{"formula": "HfTi3N4", "sg": "Pm-3m", "xc": "r2SCAN", "per-atom electron population of the occupied Hf(5d) states": 2.3, "occupied Hf 5d band center relative to the Fermi level [eV]": -5.24, "per-atom electron population of the occupied Ti(3d) states": 2.5, "occupied Ti 3d band center relative to the Fermi level [eV]": -3.78, "per-atom electron population of the occupied N(2p) states": 4.2, "occupied N 2p band center relative to the Fermi level [eV]": -5.53}
{"formula": "trirutile zinc tantalate", "xc": "r2SCAN", "highest lattice vibrational frequency [cm^-1]": 890, "average phonon frequency ⟨ω⟩ [cm^-1]": 355, "first-moment Debye temperature [K]": 682, "widest phononic band gap [cm^-1]": 25, "zero-point energy (ZPE) [meV per atom]": 66.1, "specific heat c_v at 298 K [J/g·K]": 0.328}
{"formula": "trigonal ZrNb3Ga2C2", "sg": "P3m1", "case": "point defect V_Ga⁰, under Ga-rich growth conditions, 1a site at x = 0, y = 0, z = 0.66", "xc": "r2SCAN", "formation energy E_f [eV]": 2.5}
{"formula": "cubic Nb6WSn", "sg": "Pm-3", "xc": "r2SCAN", "small-sphere absorption in water over the 400–700 nm range [μm²/μm³]": 12, "small-sphere absorption in water over the 700–1350 nm range [μm²/μm³]": 2.9}
{"formula": "Rb3NaCr2O8", "sg": "P-3m1", "xc": "r2SCAN", "volume per atom [Å3/atom]": 17}
{"formula": "orthorhombic Cr2Pd2AgAu3", "sg": "Fmmm", "xc": "HSE06", "bulk modulus B_0 [GPa]": 127}
{"formula": "tetragonal Ru5Mn3", "sg": "I4/mmm", "xc": "r2SCAN", "remark": "not the ground state; doubtful", "DOS within ~0.2 eV of E_F [states/eV per atom]": 0.951, "spin polarization P close to the Fermi level [%]": 8.61, "polycrystalline shear modulus in the Voigt-Reuss-Hill approximation [GPa]": 80.22, "VRH Young's modulus [GPa]": 211.3, "single-crystal elastic constant C11 [GPa]": 281.9, "single-crystal elastic constant C12 [GPa]": 128.4}
{"formula": "orthorhombic YAl2N3", "sg": "Cmc2_1", "case": "calculated at 600 K", "xc": "r2SCAN", "cubic anharmonicity of the forces at classical thermal amplitudes as a percentage of the harmonic term": 19, "percent of heat-carrying phonon scattering due to four-phonon processes": 9, "percent of lattice heat conduction due to interband phonon tunneling": 5}
{"formula": "orthorhombic Nb5Ag", "sg": "Cmmm", "case": "[100] axis strained uniaxially by +1.5%", "xc": "MACE-MPA-0 (machine-learned potential)", "lowest ω_opt(Γ) (< 0 if imaginary) [cm^-1]": 72.32}
{"formula": "MgNiSnO4", "sg": "Imma", "xc": "r2SCAN+U", "volume per atom [Å3/atom]": 11}
{"formula": "hexagonal W2Ru3Al3", "sg": "P-6m2", "case": "cell parameters taken from W2Ru3Ir3", "xc": "LDA", "DOS within ~0.2 eV of E_F [states/eV per atom]": 0.657}
{"formula": "trigonal TaMo3S4Se2Te2", "sg": "P3m1", "xc": "r2SCAN+D3(BJ)", "bulk modulus B_0 [GPa]": 52}
{"formula": "rhombohedral MnHf4(PO4)6", "sg": "R-3", "case": "calculated at 300 K", "xc": "r2SCAN+U", "phonon thermal conductivity along the a axis [W/(m·K)]": 1.5, "lattice contribution to the b-axis thermal conductivity [W/(m·K)]": 1.5, "c-axis lattice thermal conductivity [W/(m·K)]": 1.2}
{"formula": "LaPd2Al3", "sg": "Cmcm", "xc": "r2SCAN", "ε″ (interband, 3 eV)": 9.7, "ε″ (interband, 5 eV)": 9.2}
{"formula": "Cu3Au-type TaIr3", "xc": "PBEsol+SOC", "electron-phonon coupling parameter λ_ep": 0.21, "proportion of the total e-ph coupling strength λ carried by the three lowest-lying branches [%]": 17, "T_c [K]": 0.00, "anisotropic T_c [K]": 0.00, "renormalized Sommerfeld coefficient γ_0(1 + λ_ep) [mJ/(K² mol of formula units)]": 3.9, "density of states at the Fermi level for both spins [per eV per atom]": 0.34}
{"formula": "tetragonal RbInTe2", "sg": "I4/mcm", "xc": "r2SCAN", "optical permittivity ε_opt": 6.43}
{"formula": "cubic Ag3TaTe4 (111) surface", "sg": "P-43m", "case": "top layer 3 Ag, then 4 Te, from the bulk band edges", "xc": "HSE06", "surface EA [eV]": 4.4}
{"formula": "orthorhombic C8H3ClN3OS4", "sg": "Pna2_1", "xc": "r2SCAN+rVV10", "magnitude of C_Q(Cl) [MHz]": 69.6, "highest ν_NQR(Cl) [MHz]": 34.8}
{"formula": "Sc6PdSi2", "sg": "P-62m", "xc": "r2SCAN", "lightness (L*)": 72, "redness (a*)": -3, "yellowness (b*)": -1, "CIELAB chroma C*": 3}
{"formula": "orthorhombic lanthanum aluminum oxide", "sg": "Cmcm", "xc": "r2SCAN", "hole effective mass along c [m_e]": 2.0, "effective mass of holes in the b direction [m_e]": 3.8}
{"formula": "tetragonal LiAgMoO4 (100) surface", "sg": "I-4", "case": "slab thickness = 10.1 Å", "xc": "r2SCAN", "surface EA [eV]": 3.9}
{"formula": "amorphous Bi61Ta39 oxide", "xc": "r2SCAN+rVV10", "remark": "a learned potential made the glass", "density [g cm⁻³]": 8.28}
{"formula": "rhombohedral Ba3Bi2Te2S4", "sg": "R-3m", "xc": "r2SCAN shifted to the HSE06 gap+SOC", "refractive index at 589 nm (E ⊥ c)": 3.57, "refractive index n in the crystallographic c direction at λ = 589 nm": 3.56}
{"formula": "wolframite InTaO4", "sg": "P2/c", "xc": "HSE06+BSE", "binding energy E_b of the lowest-energy direct exciton [eV]": 0.541, "lowest bright exciton energy [eV]": 5.055, "refractive index at 589 nm including excitonic effects": 2.229}